Calculated properties

orthorhombic LaTaO₄, Oᵢ defect, under the most favorable growth conditions for the defect / r²SCAN with HSE06 band edges (remark: further charges may be stable; The perfect crystal gains by a distortion that a defect or a carrier set off in the larger supercell, so it is probably unstable at 0 K, and these numbers are for the undistorted form) / formation energy with the Fermi level at midgap 1.51 eV
LaZn₃As₃ in Pnma, La(Zn) defect, Wyckoff position 4c at (0.05, 0.25, 0.77), growth conditions giving the defect its lowest formation energy / r²SCAN with HSE06 band edges (remark: further charges may be stable) / formation energy with the Fermi level at midgap 1.54 eV
defect chalcopyrite ZnGa2S4 in I-4, Ga on Zn's site, in the growth that favours it most / r²SCAN with HSE06 band edges / formation energy with the Fermi level at midgap -0.17 eV
Zn2SiO4-III in Pnma, P on Si's site, in the growth that favours it most / r²SCAN with HSE06 band edges / formation energy with the Fermi level at midgap -1.02 eV